{"formula": "Li2YScI8", "sg": "C2/m", "xc": "PET-OMat-S+D3(BJ) (machine-learned potential)", "V/N [Å³/atom]": 34.6}
{"formula": "CdPuO4", "sg": "Cmmm", "xc": "r²SCAN", "V/N [Å³/atom]": 14.0}
{"formula": "Hf3TiTa4Si4", "sg": "Amm2", "case": "under uniaxial strain of -1% in the [010] direction", "xc": "GGA-PBEsol", "V/N [Å³/atom]": 17.1}
{"formula": "LiAg3Cd2Ge2S4Se4", "sg": "C2", "xc": "r²SCAN", "V/N [Å³/atom]": 24.2}